crystal; space group; theory; E_hull [meV atom⁻¹]; cohesive energy (E_coh) [eV atom⁻¹]; density of states at the Fermi level [per eV per atom]; bare Sommerfeld coefficient [mJ/(mol K²)]; density [g cm⁻³]; SOC-corrected formation energy [eV atom⁻¹]
Pd5AuZn4 intermetallic; P4/mmm, #123; r²SCAN; 2; 3.50; 0.23; 5.4; 11.45; -0.518